Simulation summary

- scandium nickel arsenide (ScNi2As2) (space group P4/nmm): r2SCAN distance to the convex hull 123 meV/atom, crystal binding energy relative to isolated atoms 4.49 eV/atom, DOS at EF 0.57 per eV per atom, bare Sommerfeld coefficient 6.75 mJ/(mol K²), mass density 6.91 g/cc
- intermetallic Pd4Pt2AlIn (space group I4/mmm): PBEsol+DMFT linear specific heat coefficient γ 11.728 mJ/(mol K²)
- SnCu3Br2F6 (space group C2/m): r²SCAN+U distance to the convex hull 77 meV/atom, DOS at EF 0.18 per eV per atom, bare Sommerfeld coefficient 5.2 mJ/(mol K²), mass density 4.19 g/cc, formation energy per atom including spin-orbit coupling -1.699 eV/atom
- manganese nickel rhodium phosphide (Mn3Ni2RhP3) (space group Amm2): r2SCAN distance to the convex hull 14 meV/atom, crystal binding energy relative to isolated atoms 4.51 eV/atom, DOS at EF 0.34 per eV per atom, bare Sommerfeld coefficient 7.20 mJ/(mol K²), mass density 7.09 g/cc
- sodium lithium tungsten oxide (Na3LiWO5) (space group P-1): r2SCAN vibrational entropy at 50 K 11 J/(mol K), vibrational entropy at 100 K 44 J/(mol K), vibrational entropy at 200 K 125 J/(mol K), vibrational entropy at 298 K 196 J/(mol K), vibrational entropy at 600 K 348 J/(mol K), vibrational entropy at 1000 K 470 J/(mol K)
- dysprosium nickel germanide (DyNiGe2) (space group Immm): r2SCAN distance to the convex hull 9 meV/atom, DOS at EF 0.36 per eV per atom, bare Sommerfeld coefficient 3.40 mJ/(mol K²), mass density 8.76 g/cc
- intermetallic CaNiCu2Ga4 (space group R-3m): r2SCAN distance to the convex hull 89 meV/atom, crystal binding energy relative to isolated atoms 3.54 eV/atom, DOS at EF 0.31 per eV per atom, bare Sommerfeld coefficient 5.92 mJ/(mol K²), mass density 6.43 g/cc
- ZrMn7Li16Te8O48 (space group R3): a learned potential, harmonic, at constant volume, without any electrons' part, on a structure that the potential relaxed and DFT didn't harmonic phonon heat capacity at 298 K calculated with a machine-learned potential 1416 J/(mol K)
- intermetallic Eu2IrGa3 (space group P6_3/mmc): r²SCAN, quasi-harmonic to first order, at constant pressure, with the electrons' part, if any Cp(300 K) from r2SCAN 151.8 J/(mol K)
- copper magnesium vanadium oxide (CuMg2V2O8) (space group P2_1/c): r2SCAN vibrational entropy at 50 K 8 J/(mol K), vibrational entropy at 100 K 43 J/(mol K), vibrational entropy at 200 K 134 J/(mol K), vibrational entropy at 298 K 218 J/(mol K), vibrational entropy at 600 K 407 J/(mol K), vibrational entropy at 1000 K 562 J/(mol K)
- intermetallic VCoNiZn (space group F-43m): r2SCAN distance to the convex hull 25 meV/atom, crystal binding energy relative to isolated atoms 4.06 eV/atom, DOS at EF 0.26 per eV per atom, bare Sommerfeld coefficient 2.48 mJ/(mol K²), mass density 8.30 g/cc
- HfZr3Co2 (space group Fmm2): r2SCAN distance to the convex hull 68 meV/atom, crystal binding energy relative to isolated atoms 5.66 eV/atom, DOS at EF 0.79 per eV per atom, bare Sommerfeld coefficient 11.10 mJ/(mol K²), mass density 8.55 g/cc, formation energy per atom including spin-orbit coupling -0.180 eV/atom
- TaTi2S5Se (space group P3m1): PBEsol+DMFT linear specific heat coefficient γ 6.138 mJ/(mol K²)
- Rh2BaGeAs (space group I4mm), (001) biaxial strain, ε = +1.5%: PBEsol+DMFT linear specific heat coefficient γ 6.445 mJ/(mol K²)
- intermetallic Hf3Zr2Fe2 (space group C2/m): r2SCAN distance to the convex hull 95 meV/atom, crystal binding energy relative to isolated atoms 5.71 eV/atom, DOS at EF 0.96 per eV per atom, bare Sommerfeld coefficient 15.82 mJ/(mol K²), mass density 10.26 g/cc, formation energy per atom including spin-orbit coupling -0.034 eV/atom
- MgNbZn2 (space group Fm-3m): PBEsol+DMFT linear specific heat coefficient γ 12.872 mJ/(mol K²)